Task: estimate the r2SCAN+rVV10 result for La6As3SeS2 in C2/m.
Answer: ⟨V_Bader⟩(La) 23.0 Å³, ⟨V_Bader⟩(As) 34.3 Å³, ⟨V_Bader⟩(Se) 32.9 Å³ and ⟨V_Bader⟩(S) 30.1 Å³

Q: What does DFT (r2SCAN) give for CaSnF6 in Fm-3m (remark: has imaginary modes; without LO-TO splitting)?
A: The maximum zone-center phonon frequency (no LO-TO splitting) is 629 cm^-1.

Q: What does DFT (r2SCAN) give for Zr2W3B3 in C2/m?
A: The E_f is -0.52 eV atom⁻¹.

Task: estimate the DFT (r2SCAN) result for a (001) slab of Zr3P in P42/n (terminated by P (out of ZrP) over Zr (out of ZrP), Zr, Zr, Zr, Zr and ZrP).
Answer: isotropic part of the surface stress tensor (positive for tension) 2.2 N/m

Q: What does r2SCAN+rVV10 give for RbMgNpTe3 in Cmcm?
A: The Np magnetic moment is 3.86 μ_B.

Q: What does PET-OMAD-S (machine-learned potential) give for In4NP2Bi in Pmm2?
A: The E_f is 0.05 eV atom⁻¹.

Q: What does DFT (r2SCAN) give for Yb2RuH6 in Fm-3m?
A: The mean on-site force constant Φii of Yb is 85 N/m, the mean on-site force constant Φii of Ru is 433 N/m and the mean on-site force constant Φii of H is 76 N/m.

Q: What does r2SCAN+rVV10 give for Cs3Pm2ErTe6 in C2/m (remark: 4f levels left out)?
A: The calculated lowest direct bandgap is 2.05 eV, the bandgap calculated with spin–orbit coupling (SOC) is 1.21 eV and the calculated direct gap Eg,dir with spin-orbit coupling included is 1.92 eV.

Task: estimate the SevenNet-l3i5 (machine-learned potential) result for L10 PtMn (+2.25% uniaxial deformation along [100], cell otherwise fixed).
Answer: ΔE vs. the undeformed cell 4.972 meV per atom and applied uniaxial stress (σ > 0 for tension) 4.519 GPa

Task: estimate the r2SCAN and r2SCAN+rVV10 result for ordered ZnTe0.5Se0.5 in R3m (remark: signs depend on the cell's orientation).
Answer: electrooptic constant r33 -3.75 pm/V, electrooptic constant r22 2.34 pm/V, electrooptic constant r13 1.54 pm/V and electrooptic constant r51 1.51 pm/V

Task: estimate the r2SCAN+rVV10 with HSE06 band edges result for the Mg vacancy in Mg2CdSeS2 in Cmc21 (remark: further charges may be stable).
Answer: (2+/4+) transition level above the valence band 0.00 eV, (2+/4+) transition level below the conduction band 3.44 eV, (2−/−) double acceptor level above the valence band 1.96 eV and (2−/−) double acceptor level below the conduction band 1.48 eV

Q: What does r2SCAN+rVV10 give for RbKAsH in Cm?
A: The number of electrons in occupied 4p states per Rb atom is 6.0, the band center ε_4p − E_VBM of occupied Rb states is -11.51 eV, the number of electrons in occupied 3p states per K atom is 6.0, the band center ε_3p − E_VBM of occupied K states is -14.39 eV, the number of electrons in occupied 4s states per As atom is 1.7 and the band center ε_4s − E_VBM of occupied As states is -9.08 eV.

Q: What does DFT (r2SCAN) give for ZnPt3O6 in Cmmm?
A: The E_f is -0.85 eV atom⁻¹.

Q: What does DFT (r2SCAN) give for V2CrGaO6 in R3?
A: The largest local magnetic moment (spin contribution) is 2.715 μ_B and the median optical transition energy is 2.987 eV.

Task: estimate the DFT (r2SCAN) result for Cu3Au2 in C2/m.
Answer: ε2 at 3 eV excluding the intraband (Drude) term 7.4 and ε2 at 5 eV excluding the intraband (Drude) term 5.1

Task: estimate the hybrid DFT (HSE06) result for a (110) slab of AgAlTeS in Cc (terminated by Ag over Te, from the bulk band edges).
Answer: surface electron affinity χ 3.44 eV